## K<sub>2</sub>PbUS<sub>4</sub> (space group P2/m)
r2SCAN+rVV10 results
magnitude of the U spin magnetic moment with spin-orbit coupling: 1.81 Bohr magnetons

## Tl3Cd2NiF9 (space group P-3m1)
r2SCAN+U results
magnitude of the Ni spin magnetic moment with spin-orbit coupling: 1.75 Bohr magnetons

## CaFeTeO6 (space group P-31c)
r2SCAN+U results
magnitude of the Fe spin magnetic moment with spin-orbit coupling: 3.39 Bohr magnetons
net μ<sub>spin</sub> (SOC): 4.00 μB per formula unit

## Rh<sub>5</sub>PdPt<sub>6</sub> (space group Immm)
DFT-r2SCAN results
magnitude of the Pd spin magnetic moment with spin-orbit coupling: 0.14 Bohr magnetons
magnitude of the Pt spin magnetic moment with spin-orbit coupling: 0.18 Bohr magnetons
net μ<sub>spin</sub> (SOC): 3.09 μB per formula unit

## Bi<sub>2</sub>MnF<sub>11</sub> (space group C2/c)
r2SCAN+U results
magnitude of the Mn spin magnetic moment with spin-orbit coupling: 2.43 Bohr magnetons
net μ<sub>spin</sub> (SOC): 3.01 μB per formula unit

## PuCoSbH (space group P3m1)
DFT-r2SCAN results
magnitude of the Pu spin magnetic moment with spin-orbit coupling: 4.35 Bohr magnetons
magnitude of the Co spin magnetic moment with spin-orbit coupling: 1.26 Bohr magnetons

## Pu<sub>2</sub>RuAg (space group P4/mmm)
DFT-r2SCAN results
magnitude of the Pu spin magnetic moment with spin-orbit coupling: 4.75 Bohr magnetons
magnitude of the Ru spin magnetic moment with spin-orbit coupling: 0.60 Bohr magnetons
net μ<sub>spin</sub> (SOC): 10.35 μB per formula unit

## Fe<sub>2</sub>Ni<sub>3</sub>Pt (space group C2/m)
DFT-r2SCAN results
magnitude of the Fe spin magnetic moment with spin-orbit coupling: 3.14 Bohr magnetons
magnitude of the Ni spin magnetic moment with spin-orbit coupling: 0.76 Bohr magnetons
magnitude of the Pt spin magnetic moment with spin-orbit coupling: 0.36 Bohr magnetons
net μ<sub>spin</sub> (SOC): 8.51 μB per formula unit